First-principles data

## Fe2PtPd in P4/mmm
PBEsol results
volume: 13.3 Å3/atom

## Cs3Pr3NpS8 in R-3m
r2SCAN+rVV10 results
μ_net without 4f moments: 0.00 μB per formula unit